Computed values

We ran PBEsol on Cu2SnTe3 (space group Cm, no. 8) and found that its volume of the unit cell (12 atoms) is 335.1 Å³.

When CNVZr (space group P4/mmm, no. 123) is calculated with PBEsol (remark: doubtful), the cell volume V (Z = 1) is 42.17 Å³ and the volume per atom is 10.54 Å³.

We ran HISS on InNi4SbSn2 (space group I4/mmm, no. 139) and found that its volume of the unit cell is 279.1 Å³ and its number of formula units Z is 2.

We ran PBEsol on Cl5Cs3Zn (space group I4/mcm, no. 140) and found that its unit cell volume (36 atoms) is 1196 Å³.

We ran r2SCAN on GaLi2Pd (space group F-43m, no. 216) and found that its volume of the conventional unit cell (Z = 4) is 221.2 Å³.

When Al2GaInN4 (space group P3m1, no. 156) is calculated with PBEsol, the unit cell volume is 95.08 Å³ and the number of formula units Z is 1.

When Pt3VY2 (space group R-3m, no. 166) is calculated with PBEsol, the volume of the conventional unit cell (hexagonal axes) is 323.9 Å³ and the number of formula units Z is 3.

We ran r2SCAN on ZnSbP (space group P41212) and found that its unit cell volume is 597.4 Å³ and its number of atoms in the cell is 24.

When La2PtN2 (space group I4/mmm) is calculated with r2SCAN, the unit-cell volume (10 atoms) is 178.7 Å³.

We ran PBEsol on AgGaNiSc (space group P-6m2, no. 187) and found that its cell volume V is 128.1 Å³ and its number of atoms in the cell is 8.

We ran r2SCAN+rVV10 on CuS2Ti (space group Pm, no. 6) and found that its volume of the conventional unit cell (8 atoms) is 132.5 Å³ and its volume per atom is 16.56 Å³.

When Bi3CsMg4 (space group P4/mmm, no. 123) is calculated with r2SCAN+SOC, the unit cell volume (Z = 1) is 271.2 Å³.

We ran r2SCAN on rock salt germanium carbide and found that its volume of the unit cell (Z = 4) is 82.06 Å³.

We ran MACE-MPA-0 (machine-learned potential) on AlGaP3Sb (space group Imm2, no. 44) and found that its volume of the unit cell is 279.7 Å³ and its number of formula units Z is 2.

We ran r2SCAN on YZnIn (space group P63mc) and found that its unit-cell volume is 135.7 Å³ and its number of formula units Z is 2.

When Al2As2GaN (space group P3m1, no. 156) is calculated with PBE, the volume of the unit cell (Z = 1) is 114.0 Å³.